compound  symmetry  case  theory  remark  result
Zr3CuZn3  Imm2  -  r²SCAN  -  μ0M 0.16 T; spin polarization at the Fermi level -11 %
K₂MnTe₄Zn₂  C2/m, No. 12  -  r2SCAN+rVV10  -  average electron effective mass 0.41 m0
F₁₂K₄Mg₃V  Im-3m, No. 229  -  r2SCAN+U  -  compression modulus 78 GPa
Ag3P11  Cm  (20-1) surface, ending in P over Ag, from the bulk band edges  HSE  -  conduction band minimum below the vacuum level 3.8 eV
CoMg₅  C2/m, No. 12  -  r²SCAN  -  formation energy from the elements 0.1 eV/atom
HfLi₂O₃  C2/c, No. 15  Al dopant on a Hf site (Al_Hf)  r2SCAN with HSE06 band edges  -  no. of unpaired electrons for defect charge 0 1; no. of unpaired electrons for defect charge -1 0.00
F₉NiPd₂  P321, No. 150  -  r²SCAN  -  ρ 4.76 g/cm3; energy above the convex hull of competing phases 81 meV per atom; atomization energy per atom 3.34 eV/atom; N(EF) 0.24 per eV per atom
ThTc4Ge2  Cmmm  -  r²SCAN  -  absolute value of eQV_zz/h at the germanium nucleus 31.0 MHz; highest nuclear quadrupole resonance frequency of germanium 5.17 MHz
Cr₂CuO₈W  Cmmm, No. 65  -  r2SCAN+U  -  log-log slope of magnetic moment versus volume 0.59; B 213 GPa
Al₇BN₈  Cm, No. 8  Cr dopant on an Al site (Cr_Al), Wyckoff position 4b at (0.34, 0.24, 0.17)  DD-RSH-CAM  -  (0/-) defect level above the top of the valence band 3.83 eV; (0/-) defect level below the bottom of the conduction band 2.14 eV; (-/2-) defect level above the top of the valence band 5.24 eV; (-/2-) defect level below the bottom of the conduction band 0.72 eV; (2-/3-) defect level above the top of the valence band 5.77 eV; (2-/3-) defect level below the bottom of the conduction band 0.19 eV
Gd2GaSbO7  Imma  -  r2SCAN shifted to the HSE06 gap  -  lowest photon energy with direct absorption coefficient α_dir ≥ 1 μm⁻¹ 4.56 eV; theoretical absorption threshold measured from the band-gap energy 0.33 eV; lowest photon energy with direct absorption coefficient α_dir ≥ 10 μm⁻¹ 5.39 eV; 589 nm absorption coefficient due to k-conserving transitions 0.00 per μm; limiting efficiency of a 0.5-micrometre-thick solar cell based on the direct absorption spectrum 0.0 %
Cu₂O₄Sc  I4₁/a, No. 88  (101) surface, outermost layer O, subsurface ScO, from the bulk band edges  r²SCAN  -  conduction band minimum below the vacuum level 5.0 eV
CdCsHoTe₃  Cmcm, No. 63  Te vacancy (V_Te), crystallographic site 8f, atomic coordinates (0, 0.38, 0.54)  r2SCAN+rVV10 with HSE06 band edges  further charges may be stable  zero-phonon line energy E_ZPL for capture of an electron by the defect with charge +1 1.65 eV; dFC (electron capture, initial charge state +1) 0.63 eV; avg. phonon energy (e⁻ capture at q = +1) 12 meV; lower limit on the Huang–Rhys factor for electron capture by a center of charge +1 53.1; classical CC-diagram barrier to nonradiative electron trapping by a defect of charge +1 0.42 eV; luminescence band maximum for radiative capture of an electron by the defect with charge +1 1.02 eV
Rb₂Se (110)/Si (110) interface, lattice match 4  -  -  r2SCAN+rVV10  -  interfacial work of separation 0.802 J/m^2; minimum atom–atom distance between film and substrate 2.35 Å; interface dipole potential -3.17 eV
Ag₂GeMgSeTe₃  Cm, No. 8  -  B3PW91  -  theoretical electronic band gap 1.1 eV
Cs3MnBr5  I4/mcm  -  r2SCAN+U+rVV10  -  hole effective mass mh* in the (001) plane 4.3 m0; mh* along c 6.3 m0
TaVMo  P4/nmm  -  r²SCAN  -  electric field gradient (EFG) Vzz at tantalum nuclei 3.70 ×10²¹ V/m²; Ta quadrupolar asymmetry parameter ηQ 0.00; absolute value of eQV_zz/h at the tantalum nucleus 283 MHz; highest nuclear quadrupole resonance frequency of tantalum 60.7 MHz; electric field gradient (EFG) Vzz at vanadium nuclei -1.29 ×10²¹ V/m²; V quadrupolar asymmetry parameter ηQ 0.00
CrH₆Na₃  R-3, No. 148  -  HSE  -  theoretical electronic band gap 4.7 eV
ClNdO  P4/nmm, No. 129  O vacancy (V_O)  r2SCAN with HSE06 band edges  further charges may be stable  PL FWHM (300 K, hole capture, initial charge +1) 0.59 eV
Ba3Ge4Si2  C2/m  -  r²SCAN  -  elastic tensor component C46 -0.8 GPa
CsKReBr6  F-43m  -  PET-OMat-S (machine-learned potential)  not the ground state  longitudinal sound velocity vl (polycrystalline) 1.736 km/s; transverse acoustic velocity vT in polycrystalline form 0.894 km/s; elastic-constant Debye temperature TD 90.32 K
MoNiP  P-62m  -  r²SCAN  -  SC gap 1.4 meV; relative variation of the superconducting energy gap Δ 22 %; London length λL 98 nm; coherence length in the superconducting state 15 nm; Sommerfeld constant γ including the electron-phonon factor (1 + λ) 12 mJ/(K² mol of formula units); sum of the spin-up and spin-down DOS at the Fermi energy 0.96 per eV per atom
AlSSe₂Y₄  P2/m, No. 10  -  r²SCAN  -  Y-4d N(EF) per eV per Y atom 0.54; Al-3p N(EF) per eV per Al atom 0.31; Se-4p N(EF) per eV per Se atom 0.072; S-3p N(EF) per eV per S atom 0.050
Al₂Ga₃In₃Mg₈N₁₆Sr₄  Pm, No. 6  -  Meep, on r2SCAN with the gap of HSE06  -  transmittance of the wire-grid polariser at a wavelength of 193 nm 28 %
a-Te₇₂Ge₁₇In₆Ga₅  -  -  r2SCAN with HSE06's shift  a learned potential made the glass  optical constant n at 1550 nm 4.197
delafossite AgLuO₂  -  n-type conduction  HSE06+SOC  -  thermopower at 300 K for a doping level of 1e+18 cm⁻³ -425 μV/K; thermopower at 300 K for a doping level of 1e+19 cm⁻³ -233 μV/K; thermopower at 300 K for a doping level of 1e+20 cm⁻³ -81 μV/K; thermopower at 300 K for a doping level of 1e+21 cm⁻³ -20 μV/K
Al₂FeNiRh₂Ti₂  P-4m2, No. 115  -  r²SCAN  -  ρλ along the worst axis 25.1 ×10⁻¹⁶ Ω m²
C₇H₄N₂F₂  P-1, No. 2  -  r2SCAN+rVV10 shifted to the HSE06 gap  -  n(589 nm) at 31° from the a axis 1.46; refractive index n at 24° from [010] (λ = 589 nm) 1.77; refractive index (589 nm, 27° from c) 1.96
AuCa₂P  R-3m, No. 166  -  r2SCAN+rVV10  -  first-neighbor distance r(Ca–P) 2.84 Å; first-neighbor distance r(Ca–Au) 3.12 Å
AlN₅Sc₂Y₂  Immm, No. 71  -  r²SCAN  -  atomic volume 12 A^3/atom
GeO₂  P3₁21, No. 152  Hf hopping between interstitial positions, α-quartz, 4+ charge state  HSE  -  migration barrier along [0 0 1] 1.11 eV
Li₅O₅V  C2/m, No. 12  -  r2SCAN+D3(BJ)-ATM  -  formation energy from the elements -2.3 eV/atom